* Th₄Sb₂AsP in No. 10: r²SCAN+rVV10 average interband ε₂ between 800 and 2500 nm 24
* Zr₄AuGeC₂ in No. 187: r2SCAN average interband ε₂ between 800 and 2500 nm 39
* Sc4C2SbSe in P-6m2: r2SCAN average interband ε₂ between 800 and 2500 nm 14
* YbCo₂Al₈ in No. 55: r2SCAN average interband ε₂ between 800 and 2500 nm 35
* Ti₂CrGa in No. 123: r2SCAN average interband ε₂ between 800 and 2500 nm 28
* SmPd2As2 in I4/mmm: r2SCAN average interband ε₂ between 800 and 2500 nm 32
* Sc₆BiAs₃P₂ in No. 12: r2SCAN average interband ε₂ between 800 and 2500 nm 10
* Ca2Cu3Si5 in Ibam: r2SCAN average interband ε₂ between 800 and 2500 nm 25
* LaPdSn₂ in No. 63: r2SCAN average interband ε₂ between 800 and 2500 nm 24
* LaRuZn₃ in No. 11: r2SCAN average interband ε₂ between 800 and 2500 nm 32
* Rh₅Ga₄Sn in No. 123: r2SCAN average interband ε₂ between 800 and 2500 nm 31
* NbRhPt2 in P4/mmm: r2SCAN average interband ε₂ between 800 and 2500 nm 40